Simulation summary

Crystal  Space group  Functional  Result
La4RhO7  C2/m  r2SCAN  saturation magnetisation μ_0M_s 0.063 T; electron spin polarisation at εF -100 %
SrAgZn₂F₈ (strontium silver zinc fluoride)  I-4, tetragonal  r2SCAN  saturation magnetisation μ_0M_s 0.073 T
Co₁₃Pt₃ intermetallic  P-6m2, hexagonal  r2SCAN  saturation magnetisation μ_0M_s 1.59 T; electron spin polarisation at εF -68 %
AmO₂(H₂AsO₄)₂·H₂O  C2/c, monoclinic  r²SCAN+rVV10  saturation magnetisation μ_0M_s 0.17 T
Sc₅Co₂Pt intermetallic  I4/mcm, tetragonal  r2SCAN  saturation magnetisation μ_0M_s 0.013 T; electron spin polarisation at εF 15 %
FeRuPtAl intermetallic  F-43m, cubic  r2SCAN  saturation magnetisation μ_0M_s 0.97 T; electron spin polarisation at εF -49 %
MgCr₂O₆ (magnesium chromium oxide)  Amm2, orthorhombic  r²SCAN+U  saturation magnetisation μ_0M_s 0.18 T
Bi2Cu(SeO3)4  P21/c  r²SCAN+U  saturation magnetisation μ_0M_s 0.039 T
Mn(SeO3)2  P21/c  r²SCAN+U  saturation magnetisation μ_0M_s 0.28 T
CrWO₄ (chromium tungsten oxide)  Cmmm, orthorhombic  r²SCAN+U  saturation magnetisation μ_0M_s 0.73 T
TaNi15Cu4  P4/mmm  r2SCAN  saturation magnetisation μ_0M_s 0.34 T; electron spin polarisation at εF -56 %
CuNi3Pd2Te8  R3m  r2SCAN  saturation magnetisation μ_0M_s 0.010 T; electron spin polarisation at εF -4 %
Sc₃Ni₈Pt intermetallic  R3m, rhombohedral  r2SCAN  saturation magnetisation μ_0M_s 0.12 T; electron spin polarisation at εF -38 %
RhPt₉Sn₂ intermetallic  P4/mmm, tetragonal  r2SCAN  saturation magnetisation μ_0M_s 0.19 T; electron spin polarisation at εF -19 %
BaPtSbO₆  P312, trigonal  r2SCAN  saturation magnetisation μ_0M_s 0.083 T; electron spin polarisation at εF -98 %
Pt₂CoAl intermetallic  I4/mmm, tetragonal  r2SCAN  saturation magnetisation μ_0M_s 0.46 T; electron spin polarisation at εF -9 %